First-principles data

r2SCAN gives Zr2InN(10-10) surface [P6_3/mmc] (terminated by a half layer of N over Zr2In) a specific surface energy of 1.75 J m-2.

HSE06 gives Ca6Pt5Ag(0 1 0) surface [Cmmm] (d_slab = 22.0 Å) (remark: doubtful: it includes the strain energy of another functional's geometry) a specific surface energy of 0.75 J m-2.

r2SCAN predicts that La3Zn8In3 [Immm] has a worst-axis ρ_0λ of 40.4 ×10⁻¹⁶ Ω m².

r2SCAN predicts that Bi2MgSnO6 [R3] has a bulk modulus of 93 GPa.

r2SCAN gives ThPd5Ag2 [I4/mmm] a magnetization M of 0.00 μB per atom.

r2SCAN+U predicts that CoAsO4 [I4_1md] (remark: without LO-TO splitting) has a highest Γ-point phonon frequency of 859 cm⁻¹.

r2SCAN gives Sc3AuC2 [P6_3/mmc] a distance to the convex hull of 8 meV per atom, a cohesive energy per atom of 5.81 eV atom⁻¹, a density of 6.31 g/cm3 and a formation energy E_f calculated with spin–orbit coupling (SOC) of -0.673 eV atom⁻¹.

r2SCAN predicts that InIrO4 [I4_1md] has a bulk/shear modulus ratio of 3.20, a longitudinal elastic wave velocity (v_l) of 5.78 km s⁻¹, a S-wave velocity V_S of 2.71 km s⁻¹, a v_m of 3.05 km s⁻¹, a θ_D of 400 K and an amorphous limit of the lattice thermal conductivity of 1.2 W/(m K).

HSE06 gives AuNi2Zn [I-4m2] a V/N of 12.9 Å^3/atom.

r2SCAN+rVV10 predicts that Se-Ge glass (8 at.% Ge, balance Se) (remark: a learned potential made the glass) has a Born effective charge averaged over Ge atoms of 2.40 e and a Born effective charge averaged over Se atoms of -0.21 e.

r2SCAN+rVV10 predicts that C12H11NO7 [P-1] has a mean Bader charge on carbon atoms of 0.44 e, a mean Bader charge on hydrogen atoms of 0.10 e, a mean Bader charge on oxygen atoms of -0.95 e and a mean Bader charge on nitrogen atoms of 0.35 e.

optB86b-vdW gives Co2NiSn [P4/mmm] (on the lattice of Pd2NiSn) a calculated electronic band gap of 0.00 eV.

r2SCAN predicts that In14BiSb [Amm2] has a mean Bader charge on indium atoms of 0.04 e, a mean Bader charge on bismuth atoms of -0.15 e and a mean Bader charge on antimony atoms of -0.42 e.

HSE06 predicts that Os vacancy in OsSbSe [P21/c] (remark: further charges may be stable) has a (-2/-3) triple acceptor level above the valence band of 1.39 eV, a (-2/-3) triple acceptor level below the conduction band of 0.40 eV, a (-3/-4) transition level above the valence band of 1.56 eV and a (-3/-4) transition level below the conduction band of 0.24 eV.

r2SCAN+rVV10 predicts that F-43m BeTe(111)B on C2/c PrNbO4(22-1) has a W_sep of 1.32 J m-2, a shortest film–substrate distance of 1.55 Å and an interface dipole (ID) of 1.21 eV.

HSE06 + SOC gives CB electrons in Ba2Ca2P2S [I4/mmm] a maximum S²σ/τ at room temperature of 3.3 ×10¹⁰ W/(m K² s), a maximum S²σ/τ at 600 K of 9.0 ×10¹⁰ W/(m K² s) and a maximum S²σ/τ at 900 K of 15 ×10¹⁰ W/(m K² s).

r2SCAN gives Ni5Zn3 [Cmmm] an elastic stiffness constant C44 of 97.1 GPa, an elastic stiffness constant C55 of 124 GPa and an elastic stiffness constant C66 of 122 GPa.

LDA gives a neutral Sn-site vacancy in Heusler ZrRu2Sn (32-atom host supercell, chemical potentials taken from the elemental phases) (remark: doubtful: it includes the strain energy of another functional's geometry) a ΔE_f of 5.81 eV.

r2SCAN predicts that ordered Pt5In0.5Ga2.5 [P2/m] has a mean interatomic distance between gallium and its 12 nearest neighbouring atoms of 2.804 Å and a mean interatomic distance between indium and its 12 nearest neighbouring atoms of 2.870 Å.

r2SCAN gives Mn2Co2NiPtGa2 [P-4m2] an ε′(633 nm) of 10 and an optical dielectric constant (imaginary part, 633 nm) of 19.

r2SCAN gives a neutral Nb vacancy in Ti3P-type Nb3Si [P42/n] (site 8g at 0.1 0.23 0.02, Nb-rich) an unrelaxed E_form of 3.47 eV and a total magnetic moment change ΔM of 0.0 μ_B.

r2SCAN gives CaAuCd [Pnma] a worst-axis ρ_0λ of 19.4 ×10⁻¹⁶ Ω m².

r2SCAN predicts that Ti2Zn3Ga3 [Pmmm] has an unscreened Drude plasma energy of 4.84 eV, a smallest principal value of unscreened ħω_p of 4.37 eV, an energy of the lowest plasmon mode of 15.07 eV, an absorptance averaged over the solar spectrum in the opaque limit of 48 %, a fraction of daylight transmitted by a 10-nm-thick film of 20 % and an energy width ΔE of the hyperbolic window of 0.00 eV.

r2SCAN+rVV10 predicts that BaSnP2 [C2/c] has a mean Bader charge on barium atoms of 1.41 e, a mean Bader charge on tin atoms of 0.97 e and a mean Bader charge on phosphorus atoms of -1.19 e.

r2SCAN+U gives CuNi3O4 [Cmmm] a largest on-site spin moment (sphere-integrated) of 1.66 μ_B.

r2SCAN predicts that AgSn(SO4)2 [R-3] has an avg. spin mag. moment per Sn (own + induced) of 1 μ_B.

r2SCAN predicts that Nb3BAs [Cmcm] has an Im ε_inter at ħω = 3 eV of 17 and an Im ε_inter at ħω = 5 eV of 12.

r2SCAN+rVV10 gives Rb2Zn2SbAs [P-6m2] an ε′(633 nm) of 12 and an optical dielectric constant (imaginary part, 633 nm) of 4.5.

r2SCAN predicts that Na2ZrGe2O7 [P-1] has a one-dimensional rms displacement of Na atoms at 298 K of 0.134 Å, a one-dimensional rms displacement of Zr atoms at 298 K of 0.070 Å, a one-dimensional rms displacement of Ge atoms at 298 K of 0.072 Å and a one-dimensional rms displacement of O atoms at 298 K of 0.104 Å.

HSE06 gives a defect pair of the O self-interstitial and Si replacing La in hexagonal lanthanum oxide [P-3m1] an E_b for Si_La[+1] + O_i[+1] → (Si_La-O_i)[+2] (energy released on pairing) of 0.32 eV, an E_b for Si_La[+1] + O_i[0] → (Si_La-O_i)[+1] (energy released on pairing) of -0.20 eV and an E_b for Si_La[+1] + O_i[-2] → (Si_La-O_i)[-1] (energy released on pairing) of 1.04 eV.

SCAN gives Tb4GaSbS9 [Aea2] an enthalpy of formation of -1.78 eV atom⁻¹.

PBEsol predicts that Sb substituting for W (11-fold site) in WAl4 [Cm] (1 in 6) has a substitution energy E_sub of 2.41 eV.